At the r²SCAN+rVV10 level, an Ag5SbS4(010)/AlSb(111)B stack shows a separation work of 1.09 J/m2, a minimum interfacial distance of 2.39 Å and an interfacial dipole energy of 0.55 eV.

According to r²SCAN+rVV10, a MoP(0001)/Tb(0001) stack has a separation work of 3.98 J/m2, a minimum interfacial distance of 2.67 Å and a contact potential difference of 2.50 eV.

According to r²SCAN+rVV10, a CaSc2O4(100)/GaS(0001) stack has a separation work of 0.332 J/m2, a minimum interfacial distance of 2.92 Å and an interfacial dipole energy of -0.0854 eV.

At the r²SCAN+rVV10 level, Pmn21 Ag3PSe4(010) on Pnma YF3(101) shows a separation work of 0.44 J/m2, a minimum interfacial distance of 2.49 Å and an interfacial dipole energy of -0.26 eV.

According to r²SCAN+rVV10, two-layer CuTeBr has an interfacial work of separation of 0.33 J/m2, a shear-mode force constant per unit area of 20.8 GPa/nm and a vertical distance between the layers' facing surface atoms of 2.595 Å.

According to r²SCAN+rVV10, a Ta4AlC3(0001)/Ag2ZnSnS4(001) stack (remark: this method failed a lab check: work of separation) has a separation work of 3.33 J/m2.

According to r²SCAN+rVV10, a CaS(100)/BaSrTi2O6(110) [perovskite (100)] stack has a separation work of 1.77 J/m2, a minimum interfacial distance of 2.44 Å and an interfacial dipole energy of -0.0472 eV.

At the r²SCAN+rVV10 level, a NbSe2(0001)/Ta2C(0001) stack, coincidence cell 2 shows a separation work of 2.56 J/m2, a minimum interfacial distance of 2.51 Å and a contact potential difference of 0.820 eV.

According to r²SCAN+rVV10, Pm-3m CsPbF3(100) on 4H SiC(10-10) has a separation work of 1.73 J/m2, a minimum interfacial distance of 1.63 Å and an interfacial dipole energy of -0.522 eV.

At the r²SCAN+rVV10 level, a Ca2Si(100)/CuNbO3(110) stack shows a separation work of 1.52 J/m2, a minimum interfacial distance of 2.22 Å and an interfacial dipole energy of -2.74 eV.

According to r²SCAN+rVV10, an AgGaTe2(101)/cubic HfO2(111) stack has a separation work of 0.401 J/m2, a minimum interfacial distance of 1.84 Å and an interfacial dipole energy of 0.837 eV.

At the r²SCAN+rVV10 level, an YB2(11-20)/ZnFe2O4(100) stack (remark: this method failed a lab check: work of separation) shows a separation work of 4.07 J/m2.

According to r²SCAN+rVV10, an Ag(100)/Dy2O3(110) stack (remark: this method failed a lab check: work of separation) has a separation work of 0.905 J/m2.

According to r²SCAN+rVV10, P63/mmc MnSb(10-10) on Pm-3m PdCu3(110) has a separation work of 2.30 J/m2, a minimum interfacial distance of 2.45 Å and a contact potential difference of 0.225 eV.

At the r²SCAN+rVV10 level, a Nb(110) coating on Nb2O5(111) (remark: this method failed its lab check) shows an ideal work of separation (W_sep) of 2.58 J/m2, a work of adhesion (lesser of the work of separation and twice the metal surface energy) of 2.58 J/m2 and a wetting angle of 88 degrees.

According to r²SCAN+rVV10, a W(110) coating on Ti-terminated Ti2SC(0001) has an ideal work of separation (W_sep) of 4.93 J/m2, a work of adhesion (lesser of the work of separation and twice the metal surface energy) of 4.93 J/m2, a wetting angle of 75.0 degrees and an interlayer distance at the interface of 2.39 Å.